DFT results

We ran DFT-HSE06 on Tl6MgI2Br6 (Fm-3m) and found that its calculated least direct gap is 3.15 eV, its calculated band gap with spin-orbit coupling is 2.57 eV and its calculated least direct gap with spin-orbit coupling is 2.57 eV.
We ran r2SCAN+rVV10 on Y3InSe2 (Immm) and found that its states at the Fermi level per eV per atom of its element (Y 4d) is 0.29, its states at the Fermi level per eV per atom of its element (In 5s) is 0.003, its states at the Fermi level per eV per atom of its element (In 5p) is 0.20 and its states at the Fermi level per eV per atom of its element (Se 4p) is 0.034.
When monoclinic CoCu2F6 (#9) is calculated with r2SCAN+U, the nearest neighbours (Cu–F) is 1.84 Å and the nearest neighbours (Co–F) is 1.97 Å.
When rhombohedral Ca2Ir3Mn (#166) is calculated with DFT-r2SCAN, the largest atomic moment is 3.61 μB, the magnetisation is 0.00 T, the size of the spin polarisation at Fermi level is 0.00 % and the lead of parallel spins over the best other order is -38 meV per magnetic atom.